Q: What does PET-OMat-S (machine-learned potential) give for orthorhombic Be$_{8}$Ta$_{3}$Ti (Fmmm, No. 69)?
A: The volume of the unit cell (48 atoms) is 549.7 Å³.